## Sc5FeCu4 (P4/mmm)
r²SCAN + spin-orbit coupling results
magnetocrystalline anisotropy coefficient: -0.29 MJ/m³
magnetocrystalline anisotropy energy: -0.31 meV per magnetic atom
magnetization due to electron spin: 0.08 T

## Pnnm CuSe2 (101) with a P42/mnm RuO2 (110) overlayer
r²SCAN+rVV10 results
interface separation energy: 0.962 J/m^2
smallest cross-interface atomic separation: 1.80 Å
work function of RuO2 minus that of CuSe2: 0.276 eV

## Sr2CoTeO6 (P-1)
r²SCAN+U results
density: 6.03 g cm⁻³

## crystalline Mo/a-Al2O3 interface, with 2 interfacial O atoms per nm²
r2SCAN results
remark: a learned potential made the glass
vacuum WF of the gate electrode with the dielectric removed: 4.807 eV
work of adhesion W_ad for rigid separation: 1.778 J/m^2

## Y4AsPSe2 (P2/m)
r2SCAN results
density of states at the Fermi energy: 0.35 per eV per atom

## wurtzite aluminum monophosphide (P63mc)
r2SCAN results
max. thickness-shear k²: 0.1 %
largest thin-film piezoelectric coefficient e_31,f: 0.09 C/m²
(e_31,f²/ε)_max: 0.1 GPa

## Zn2MnWN4 (I-42m)
HSE06 results
ε_∞: 6.38
refractive index: 2.53
n_max − n_min: 0.062
sub-gap reflectivity R: 0.187
electronic polarisability: 15.2 Å³ per formula unit

## ZrRhCu2 (I-4m2)
r2SCAN results
maximum ρλ over the transport axes: 14.0 ×10⁻¹⁶ Ω m²